Formula; Symmetry; System; Theory; Remark; Result
(101̄1) InNTi₂ surface; P6₃/mmc; terminated by N over In; r2SCAN; -; vacuum work function 4.16 eV
Ca₂Cs₃H₇; I4/mmm; -; r2SCAN; -; cell volume per atom 21.8 Å³ per atom
tetrarooseveltite (bismuth arsenate); -; mobile electrons; HSE06+SOC; -; "Seebeck coefficient at 900 K and a carrier concentration of 1e+18 cm⁻³ -715 uV/K; Seebeck coefficient at 900 K and a carrier concentration of 1e+19 cm⁻³ -517 uV/K; Seebeck coefficient at 900 K and a carrier concentration of 1e+20 cm⁻³ -321 uV/K; Seebeck coefficient at 900 K and a carrier concentration of 1e+21 cm⁻³ -139 uV/K"
Hf3Co; Cmcm; -; PBEsol; -; formation energy from the elements -0.23 eV atom⁻¹
Mg3CdTe4; P-4m2; Co on Mg's site, site 2f at 0.5 0.5 0.25; HSE06; -; "E(0/-) - E_VBM 2.23 eV; E_CBM - E(0/-) 0.55 eV"
Ga₂HoPd; Cmcm; -; r2SCAN; -; "G-modulus 56.1 GPa; Young's modulus of elasticity 144 GPa; Poisson's ratio ν 0.28; D_calc 9.45 g cm⁻³; bulk modulus under hydrostatic loading 110 GPa; universal anisotropy index A^U 0.48"
Br₂Cs₂I₄Sn; C2/m; -; r2SCAN+rVV10; -; "distance to the convex hull 9 meV/atom; atomization energy per atom 2.73 eV atom⁻¹; D_calc 4.76 g cm⁻³; energy of formation including the spin-orbit interaction -1.192 eV atom⁻¹"
Rh3PdGe2; Pmc21; -; r2SCAN; -; "Vzz at the Pd nucleus -2.08 ×10²¹ V/m²; quadrupole asymmetry parameter for palladium 0.67; Pd NQCC (absolute value) 33.3 MHz; highest ν_NQR(Pd) 9.30 MHz"
La2RhAuC; P4/mmm; -; r2SCAN; -; "orbital-resolved DOS at EF for La 5d (eV⁻¹ per La atom) 0.49; orbital-resolved DOS at EF for La 4f (eV⁻¹ per La atom) 0.063; orbital-resolved DOS at EF for Rh 4d (eV⁻¹ per Rh atom) 0.29; orbital-resolved DOS at EF for Au 5d (eV⁻¹ per Au atom) 0.050; orbital-resolved DOS at EF for C 2p (eV⁻¹ per C atom) 0.11"
B₂CrInO₆; R3̄; -; r2SCAN+U and HSE06; -; "position of the strongest infrared absorption band 1234 cm^-1; highest infrared intensity among the vibrational modes 5723 km/mol; infrared intensity sum 8971 km/mol; maximum polar-mode LO frequency ωLO 1398 cm^-1"
magnesium tantalate (MgTa₂O₆); Pbcn; native Ta interstitial (Taᵢ); r2SCAN with HSE06 band edges; further charges may be stable; "E(3+/2+) - E_VBM 4.40 eV; E_CBM - E(3+/2+) 1.36 eV; E(2+/+) - E_VBM 4.56 eV; E_CBM - E(2+/+) 1.20 eV"
ordered In₀.₅Al₀.₂₅Ga₀.₂₅S; C2; -; LDA; -; cell volume per atom 23.6 Å³ per atom
CdSb2; I4122; -0.75% biaxial strain in the (110) plane; r2SCAN; without LO-TO splitting; highest Γ-point phonon frequency 179 cm^-1
Mn₂O₄SeSr₂; Pnma; T/K = 300; r2SCAN; -; "frequency at 50% cumulative lattice thermal conductivity 45 cm^-1; frequency at 90% cumulative lattice thermal conductivity 246 cm^-1"
Ir₂₅Mn₃; R3; -; r2SCAN; -; "D_calc 20.87 g cm⁻³; signed distance to the hull of all other phases (positive above) 30 meV/atom; atomization energy per atom 6.80 eV atom⁻¹; electronic DOS g(EF) 0.85 per eV per atom"
COs₇V₂; P6₃/mmc; -; r2SCAN; metallic, and in good metals electrons carry most of the heat; "Debye average elastic wave velocity (vm) 3.87 km/s; fastest elastic wave speed in any crystal direction 6.40 km/s; minimum acoustic velocity v_min over all propagation directions 3.35 km/s; polycrystalline acoustic impedance 112.5 MRayl; minimum lattice thermal conductivity at 300 K (Cahill model) 1.12 W/m·K"
elpasolite K2NaScF6; Fm-3m; -; r2SCAN; -; bulk modulus under hydrostatic loading 47.6 GPa
Hf2Ge; I4/mcm; -; r2SCAN; -; "CIELAB lightness 73; redness (a*) 1; yellowness (b*) 1; chroma (C*ab) 1"
α-silver antimony sulfide; C2/c; mobile electrons; HSE06+SOC; -; "Seebeck coefficient at 300 K and a carrier concentration of 1e+18 cm⁻³ -522 uV/K; Seebeck coefficient at 300 K and a carrier concentration of 1e+19 cm⁻³ -326 uV/K; Seebeck coefficient at 300 K and a carrier concentration of 1e+20 cm⁻³ -149 uV/K; Seebeck coefficient at 300 K and a carrier concentration of 1e+21 cm⁻³ -19 uV/K"
Al₂CaGa₂Sc; P3̄m1; -; r2SCAN; -; density of states at the Fermi level 0.49 per eV per atom
Au₂Ga₂Y; I4/mmm; -; r2SCAN; -; "interband imaginary permittivity ε″ at 3 eV 11; interband imaginary permittivity ε″ at 5 eV 8.5"
CoIn₂O₆Sn; R3; -; r2SCAN+U and HSE06; -; "ion-clamped dielectric constant 4.16; lattice contribution to the permittivity ε_latt 7.59; refractive index n 2.04; linear birefringence 0.056; sub-bandgap reflectance 0.117; electronic contribution to the polarizability 14.8 Å³ per formula unit"
ordered Na₁.₅Li₀.₅PaSe₃; C2/m; -; HSE06; -; calculated band gap 2.25 eV
AlCrF₆; R3̄; -; r2SCAN+U; -; "G-modulus 56.1 GPa; Young's modulus of elasticity 117 GPa; Poisson's ratio ν 0.05; D_calc 3.58 g cm⁻³; bulk modulus under hydrostatic loading 36.5 GPa; universal anisotropy index A^U 2.7"
CoScSi; Pnma; -; r2SCAN; -; "per-axis rms displacement of Sc atoms from equilibrium at 298 K 0.070 Å; per-axis rms displacement of Co atoms from equilibrium at 298 K 0.065 Å; per-axis rms displacement of Si atoms from equilibrium at 298 K 0.068 Å"
(100) L10 manganese aluminum surface; -; -; r2SCAN; -; vacuum work function 4.10 eV
Ni₄SnZr; F4̄3m; -; r2SCAN+SOC; -; m_orb(Ni) for M ∥ a 0.010 Bohr magnetons
Ba2Sr6PdPt; Fm-3m; -; r2SCAN; -; density of states at the Fermi level 0.57 per eV per atom
CoLi₂Mn₃O₈; R3̄m; -; r2SCAN+U; -; formation energy from the elements -1.94 eV atom⁻¹
KMnNa₂S₄; I4̄2m; -; r2SCAN+rVV10; -; ⟨μ_spin(Mn)⟩ including induced moments 2 Bohr magnetons
BBrEu₂N₂; R3̄m; T/K = 300; r2SCAN; -; "median group speed of heat-carrying modes in the direction of best heat conduction 1.4 km/s; median relaxation time of heat-carrying phonons along the highest-κ direction 11 ps"
diamond cubic silicon; Fd3̄m; Zn-vacancy complex (V_Si–Zn_Si); HSE06; shallow levels aren't counted; "highest stable charge state 0 e; most negative thermodynamically stable charge state -2 e"